La₂CoInBi in P4/mmm | r2SCAN+rVV10 | ρλ product along the least favorable axis: 26.4 ×10⁻¹⁶ Ω m²
p-dichlorobenzene (C₆H₄Cl₂) in P2₁/c | r2SCAN+rVV10 | B_0: 11 GPa
erythrosiderite (K₂FeCl₅·H₂O) | DFT-HSE06 | magnitude of the largest Fe magnetic moment within atomic spheres: 3.99 μB | magnitude of the largest Cl magnetic moment within atomic spheres: 0.11 μB [expt.: ordered moment = 3.9 μB (for Fe, neutron powder diffraction)]
Cd2SeI2 in P-3m1 | r2SCAN+D4 | E_compound − E_competing phases: 45 meV atom⁻¹
P63/mmc Ru2B3(10-10) on Fm-3m LaSe(100) | r2SCAN+rVV10 | work per unit area to separate the interface into two free surfaces: 2.23 J/m2 | shortest distance across the interface: 2.61 Å | contact potential difference Φ(Ru₂B₃) − Φ(LaSe): 2.82 eV
Ta₆FeSb₂ in P6̄2m | MACE-MPA-0 (machine-learned potential) | mean atomic volume: 18.0 Å³ per atom
Ba₂Pd₆AlB in C2/m, V(Pd)× center, 30-atom cell | DFT-HSE06 | density of states N(E) averaged over approximately E_F ± 0.4 eV: 0.321 states/eV per atom
ScTi₂Ni₄Ge₄ in Immm | DFT-r2SCAN | average interband ε₂ between 800 and 2500 nm: 27
TlBa₂LaCu₂O₇ in Pmm2 | r2SCAN+U | magnitude of the Cu quadrupole coupling constant: 48.0 MHz | highest-frequency Cu NQR line: 24.0 MHz
LaTi₃O₇ in P2₁/m | r2SCAN+U shifted to the HSE06 gap | calculated absorption edge offset above E_g: 0.08 eV | photon energy hν at the 10 per micron onset of direct absorption: 1.46 eV | coefficient of direct absorption for 589 nm light: 20 per μm | maximum theoretical PV efficiency for a 0.5-micrometer-thick absorber (direct absorption only): 29.7 %
Hf₂ZrAl in P4/mmm | DFT-r2SCAN | ρλ product along the least favorable axis: 14.9 ×10⁻¹⁶ Ω m²
U3ScSb5 in P63/mcm | r2SCAN+rVV10 | Im ε_inter at ħω = 0.5 eV: 37 | Im ε_inter at ħω = 0.75 eV: 26 | Im ε_inter at ħω = 1 eV: 23 | Im ε_inter at ħω = 1.25 eV: 22 | Im ε_inter at ħω = 1.5 eV: 20 | Im ε_inter at ħω = 2 eV: 22
GeW₁₈S₃₅ in P3m1 | DFT-HSE06 | calculated VBM–CBM gap: 0.43 eV
UPtGa in P6̄2m | DFT-r2SCAN (remark: without LO-TO splitting) | highest optical phonon frequency at Γ: 186 cm⁻¹
chalcopyrite GaAs₀.₅P₀.₅, (110) slab | DFT-r2SCAN | surface IP: 5.35 eV
BaPuV₂O₈ in C2/m | DFT-r2SCAN | m_h* normal to the bc plane: 6.3 mₑ | effective mass of holes in the b direction: 14 mₑ
C₅N₄ in R3c, at 2 GPa | HSE06+BSE | binding energy E_bind of the lowest momentum-direct exciton: 2.192 eV | lowest bright exciton energy: 5.848 eV | refractive index at λ = 589 nm from the Bethe–Salpeter equation: 1.729
Mg3P2 in Ia-3 | DFT-HSE06 | calculated VBM–CBM gap: 2.24 eV [expt.: band gap = 1.6 eV (approximate value)]
Ag₄Au₅Mn in P2/m | DFT-PBEsol (remark: not the ground state) | formation energy from the elements: -0.03 eV/atom
Hf₂CuAl₃ in P6₃/mmc | DFT-r2SCAN | Im ε_inter at ħω = 0.5 eV: 53 | Im ε_inter at ħω = 0.75 eV: 46 | Im ε_inter at ħω = 1 eV: 34 | Im ε_inter at ħω = 1.25 eV: 25 | Im ε_inter at ħω = 1.5 eV: 23 | Im ε_inter at ħω = 2 eV: 23
Mg₆MnVO₈ in P4/mmm, at 300 K | r2SCAN+U | cubic-to-harmonic force ratio in percent at classical thermal displacements: 13 | percentage contribution of four-phonon processes to the scattering of heat-carrying phonons: 8
Cr₂SeSCl₂ in Pmm2 | r2SCAN+rVV10 | magnetisation μ_0M: 0.56 T
Ba2GaNbO6 in Fm-3m, K on Ba's site | r2SCAN with HSE06 band edges | full width at half maximum of the emission band at 300 K for electron capture at charge 0: 0.60 eV
Zr₄AuCu in I422 | DFT-r2SCAN (remark: without LO-TO splitting) | highest optical phonon frequency at Γ: 234 cm⁻¹
amorphous GeO2, interstitial Cl | DFT-HSE06 (remark: this method failed its lab check; a learned potential made the glass) | standard deviation of the (+1/0) charge transition level above the VBM across sites: 0.52 eV | standard deviation of the (0/-1) charge transition level above the VBM across sites: 0.34 eV | standard deviation of the (+1/-1) charge transition level above the VBM across sites: 0.38 eV
Zr₃Co₂Cu₃ in P6̄2m | DFT-r2SCAN | B_0: 130 GPa
Rb₄EuBr₆ in R3̄c | r2SCAN+rVV10 | magnitude of the Br quadrupole coupling constant: 18.6 MHz | highest-frequency Br NQR line: 10.6 MHz
sarcopside Fe₃(PO₄)₂ in P2₁/c | r2SCAN+U | energy separation to the next valence band of the same spin: 0.00 eV | absolute energy difference between the majority- and minority-spin VBMs: 0.03 eV
ZnRuS₄ in P2₁/c, (010) slab | DFT-r2SCAN | E_surf: 0.71 J/m2
Sc₈Te in P6̄2m | DFT-r2SCAN | a-axis resistivity at 300 K: 280 micro-ohm cm | c-axis resistivity at 300 K: 44 micro-ohm cm
La3C3Cl2 in P21/c, (102) surface, ending in La over LaC2Cl | DFT-r2SCAN | E_vac − E_F: 2.10 eV
Mg2MnI6 in P-31m, sheet, 1 layer | HISS | conduction band minimum below the vacuum level: 2.59 eV